MnCoNiMg (#216) was studied in HISS, where its density of electronic states g(E) within roughly 0.2 eV on either side of the Fermi level equals 0.433 states/eV per atom, its near-EF spin polarization equals -38.67 % and its maximum atom-resolved spin moment equals 4.342 μ_B.
MoW2S4Se2 (#164) was studied in MS1, where its density of electronic states g(E) within roughly 0.2 eV on either side of the Fermi level equals 0.378 states/eV per atom.
Within PBEsol, the (001) surface of WMo2Ge6 (Fmmm) (14.0 Å film) is found to have a density of electronic states g(E) within roughly 0.2 eV on either side of the Fermi level of 0.609 states/eV per atom.
Within LDA, TiPt6Pd (#123) (+2% (001) biaxial strain, out-of-plane dimension fixed) is found to have a density of electronic states g(E) within roughly 0.2 eV on either side of the Fermi level of 1.005 states/eV per atom.
Ta2CrRu (P4/mmm) was studied in r²SCAN+SOC, where its density of electronic states g(E) within roughly 0.2 eV on either side of the Fermi level equals 0.307 states/eV per atom.
Within LDA+SOC, CdIr2Sn2 (P-3m1) is found to have a density of electronic states g(E) within roughly 0.2 eV on either side of the Fermi level of 0.464 states/eV per atom.
FeAgO4 (#82) (+1.6% (100) biaxial strain, out-of-plane dimension fixed) was studied in PBEsol, where its density of electronic states g(E) within roughly 0.2 eV on either side of the Fermi level equals 0.566 states/eV per atom, its near-EF spin polarization equals 81.54 %, its maximum atom-resolved spin moment equals 0.710 μ_B, its strain energy equals 1.251 meV atom⁻¹ and its half-trace of the in-plane stress tensor (compression negative) equals 0.802 GPa.
Within BEEF-vdW, Au5Ag (#65) (-0.5% axial strain in the [010] direction) is found to have a density of electronic states g(E) within roughly 0.2 eV on either side of the Fermi level of 0.298 states/eV per atom, a strain energy of 0.083 meV atom⁻¹ and a uniaxial stress σ (positive in tension) of -0.138 GPa.
ScLa2 (#139) was studied in PBEsol, where its density of electronic states g(E) within roughly 0.2 eV on either side of the Fermi level equals 1.760 states/eV per atom, its isotropically averaged Drude plasma energy equals 3.876 eV, its Drude plasma frequency for light polarized in the basal plane equals 4.114 eV, its Drude plasma frequency for light polarized along c equals 3.348 eV, its (ρλ)_avg over directions equals 11.08 10⁻¹⁶ Ω m² and its resistivity–mean free path product in the basal plane equals 10.04 10⁻¹⁶ Ω m².
TiCo4Ir3 (#139) (P = 9 GPa) was studied in r2SCAN (remark: doubtful), where its density of electronic states g(E) within roughly 0.2 eV on either side of the Fermi level equals 0.737 states/eV per atom, its near-EF spin polarization equals -44.29 % and its maximum atom-resolved spin moment equals 1.956 μ_B.
Ti3Ir2PdGaAl2 (#38) was studied in GAM (remark: doubtful: it relaxed to a cell whose proportions differ from the given one's by over 8%), where its density of electronic states g(E) within roughly 0.2 eV on either side of the Fermi level equals 0.753 states/eV per atom.
Ag2Cu3Al2 (#12) (-3% axial strain in the [001] direction) was studied in r²SCAN+SOC, where its density of electronic states g(E) within roughly 0.2 eV on either side of the Fermi level equals 0.253 states/eV per atom, its strain energy equals 0.584 meV atom⁻¹ and its uniaxial stress σ (positive in tension) equals -0.618 GPa.
Within AM05, PdTe (P63mc) is found to have a density of electronic states g(E) within roughly 0.2 eV on either side of the Fermi level of 0.854 states/eV per atom.
Within HSE06, the (101) surface of Ga2SnBi2 (I4/mmm) (3.7 Å film) (remark: doubtful) is found to have a density of electronic states g(E) within roughly 0.2 eV on either side of the Fermi level of 0.532 states/eV per atom.
Within HSE06, the Fe6Co (0001) surface (#166) (17.0 Å thick film) is found to have a density of electronic states g(E) within roughly 0.2 eV on either side of the Fermi level of 0.374 states/eV per atom, a near-EF spin polarization of -53.46 % and a maximum atom-resolved spin moment of 3.242 μ_B.
Hf3NbC2N2 (#160) (using the Ti3NbC2N2 cell parameters) was studied in r²SCAN+D3(BJ)+SOC, where its density of electronic states g(E) within roughly 0.2 eV on either side of the Fermi level equals 0.234 states/eV per atom.
Within r2SCAN, ZrTaGa (#74) is found to have a density of electronic states g(E) within roughly 0.2 eV on either side of the Fermi level of 0.759 states/eV per atom, an isotropically averaged Drude plasma energy of 3.574 eV and a (ρλ)_avg over directions of 14.31 10⁻¹⁶ Ω m².
Ru4IrCoSi2 (#115) (using the Fe4IrCoSi2 cell parameters) was studied in r2SCAN, where its density of electronic states g(E) within roughly 0.2 eV on either side of the Fermi level equals 0.790 states/eV per atom, its near-EF spin polarization equals 3.31 % and its maximum atom-resolved spin moment equals 1.689 μ_B.
Cu2AgSb (#123) was studied in r2SCAN, where its density of electronic states g(E) within roughly 0.2 eV on either side of the Fermi level equals 0.285 states/eV per atom, its modulus of rigidity (Hill average) equals 26.16 GPa, its polycrystalline Young's modulus (Hill) equals 72.57 GPa, its elastic constant C11 equals 155.1 GPa, its elastic constant C12 equals 85.20 GPa and its elastic constant C13 equals 87.00 GPa.
Within r2SCAN, B20 PtAl ([110] axis strained by +1.5%, remaining dimensions unchanged) is found to have a density of electronic states g(E) within roughly 0.2 eV on either side of the Fermi level of 0.198 states/eV per atom, a strain energy of 3.133 meV atom⁻¹ and a uniaxial stress σ (positive in tension) of 4.446 GPa.
CuInSb (#107) was studied in r2SCAN, where its density of electronic states g(E) within roughly 0.2 eV on either side of the Fermi level equals 0.402 states/eV per atom.
Within HSE06, TaAg8 (#139) is found to have a density of electronic states g(E) within roughly 0.2 eV on either side of the Fermi level of 0.494 states/eV per atom.
WPd3 (#59) was studied in r2SCAN, where its density of electronic states g(E) within roughly 0.2 eV on either side of the Fermi level equals 0.602 states/eV per atom.
rock-salt YSe was studied in r2SCAN, where its density of electronic states g(E) within roughly 0.2 eV on either side of the Fermi level equals 0.492 states/eV per atom and its Fermi-surface average of vF equals 8.554 10⁵ m/s.
In the lab, USbSe (P4/nmm) shows an ordered moment of 1.5 μB (ZrSiS type, for U). USbSe (#129) was studied in r2SCAN, where its density of electronic states g(E) within roughly 0.2 eV on either side of the Fermi level equals 0.659 states/eV per atom, its near-EF spin polarization equals 75.04 % and its maximum atom-resolved spin moment equals 2.612 μ_B.
Zr3TaN (#221) was studied in PBEsol, where its density of electronic states g(E) within roughly 0.2 eV on either side of the Fermi level equals 0.611 states/eV per atom, its modulus of rigidity (Hill average) equals 85.90 GPa, its polycrystalline Young's modulus (Hill) equals 220.1 GPa, its elastic constant C11 equals 260.6 GPa, its elastic constant C12 equals 121.2 GPa and its elastic constant C44 equals 98.75 GPa.
Within mBEEF, Lu2N (#166) is found to have a density of electronic states g(E) within roughly 0.2 eV on either side of the Fermi level of 0.585 states/eV per atom and a Fermi-surface average of vF of 3.841 10⁵ m/s.
the Ti2PdN (11-20) surface (#166) (4.4 Å thick film) was studied in PBEsol, where its density of electronic states g(E) within roughly 0.2 eV on either side of the Fermi level equals 0.757 states/eV per atom.
Within r²SCAN+rVV10, Co3Pt2Al3 (#166) (using the Co3Pt2Ni3 cell parameters) is found to have a density of electronic states g(E) within roughly 0.2 eV on either side of the Fermi level of 0.358 states/eV per atom, a near-EF spin polarization of -20.89 % and a maximum atom-resolved spin moment of 1.882 μ_B.
Within LDA, TaF2Cl2 (#13) (P = 4.5 GPa) is found to have a density of electronic states g(E) within roughly 0.2 eV on either side of the Fermi level of 0.441 states/eV per atom.
Within WC, NbRuCoGa (#216) (using the NbRuCoAl cell parameters) is found to have a density of electronic states g(E) within roughly 0.2 eV on either side of the Fermi level of 0.549 states/eV per atom, a Fermi-surface average of vF of 2.586 10⁵ m/s, a near-EF spin polarization of 79.01 % and a maximum atom-resolved spin moment of 0.833 μ_B.
ZrAl2Si (#119) was studied in TPSS, where its density of electronic states g(E) within roughly 0.2 eV on either side of the Fermi level equals 0.232 states/eV per atom and its Fermi-surface average of vF equals 4.088 10⁵ m/s.